Computed values

Task: estimate the r2SCAN result for Zr3Tc2Au (P4/mmm).
Answer: volume of the conventional unit cell 110.7 Å³ and number of formula units Z 1

Task: estimate the r²SCAN+rVV10 result for magnesium indium selenide (MgIn2Se4) (R-3m, no. 166).
Answer: volume of the conventional unit cell (hexagonal axes) 569.9 Å³ and number of atoms in the cell 21

Q: What does r2SCAN give for Be4NbNi (Cmmm, no. 65)?
A: The volume of the conventional unit cell (12 atoms) is 119.2 Å³.

Q: What does PBE give for CoHfNiSi2 (I-4m2, no. 119)?
A: The volume of the conventional unit cell (10 atoms) is 135.3 Å³.

Q: What does PBEsol give for Ba3Ge2Zn2 (Immm, no. 71)?
A: The volume of the conventional unit cell (Z = 2) is 414.5 Å³.

Q: What does HSE06 give for Co2Pb5 (R-3m, no. 166)?
A: The volume of the conventional unit cell (hexagonal axes) is 491.7 Å³ and the number of atoms in the cell is 21.

Task: estimate the MACE-MPA-0 (machine-learned potential) result for AlGaNP (Cm, no. 8).
Answer: volume of the conventional unit cell (Z = 6) 368.8 Å³ and volume per atom 15.37 Å³

Q: What does PBEsol give for LiMgMn3O8Zn (R3m, no. 160)?
A: The volume of the conventional unit cell (hexagonal axes) is 410.2 Å³ and the number of formula units Z is 3.

Task: estimate the PBE result for AuYbZn (P63/mmc, no. 194).
Answer: volume of the conventional unit cell (Z = 2) 129.0 Å³ and volume per atom 21.50 Å³

Task: estimate the MS-PBEl result for CaPd2Pt (P4/mmm, no. 123).
Answer: volume of the conventional unit cell 68.11 Å³ and number of formula units Z 1

Q: What does AM05 give for Ag3Au2Mg3 (P-62m, no. 189)?
A: The volume of the conventional unit cell is 142.0 Å³, the number of formula units Z is 1 and the volume per atom is 17.75 Å³.

Task: estimate the PBEsol result for Ga2SbP (P-4m2).
Answer: volume of the conventional unit cell (4 atoms) 96.25 Å³

Q: What does r2SCAN give for CaN2Ni (P4/mmm, no. 123)?
A: The volume of the conventional unit cell (4 atoms) is 56.80 Å³.

Task: estimate the r2SCAN result for Cu4Se3Tl (P4/mmm, no. 123).
Answer: volume of the conventional unit cell (Z = 1) 155.3 Å³ and volume per atom 19.41 Å³

Q: What does EAM (force field) give for Ta5Mo2 (C2/m)?
A: The volume of the conventional unit cell is 241.9 Å³, the number of atoms in the cell is 14 and the volume per atom is 17.28 Å³.

Task: estimate the PBEsol result for AlAsB3P3 (Pmm2, no. 25).
Answer: volume of the conventional unit cell (Z = 1) 111.7 Å³ and volume per atom 13.97 Å³